{"compound": "Cu2ZnCl4", "space_group": "P-42m, #111", "method": "HSE06", "calculated bandgap energy [eV]": 3.08}
{"compound": "Ag2GeTe3", "space_group": "Cmc21, #36", "method": "r2SCAN+rVV10", "calculated bandgap energy [eV]": 0.31, "measured": "Ag2GeTe3 (phase not stated): band gap 0.25 eV (thermal gap, transport)"}